First-principles data

compound  space group  functional  remark  result
RaFeIO6  P312, trigonal  r2SCAN  -  mean spins with what they induce (Fe) 5 μB
Ag2CuVTe4  P-42m, tetragonal  r2SCAN+rVV10  the crystal is unstable  energy given off on taking up O2 7.84 eV per molecule